Computed values

Formula; Space group; Functional; Result
Al₄Ni₂Li; No. 166; DFT (PBEsol); conventional cell volume (hexagonal axes, 21 atoms) 282.2 Å³
InGeSb; No. 198; PET-OMAD-S (machine-learned potential); "volume of the conventional unit cell 314.6 Å³; number of atoms in the cell 12"
NiLi₃Si; No. 160; DFT (PBEsol); "volume of the conventional unit cell (hexagonal axes) 188.4 Å³; number of formula units Z 3"
PuH2CP2O6; C2/m; r2SCAN+U; cell volume V (48 atoms) 560.6 Å³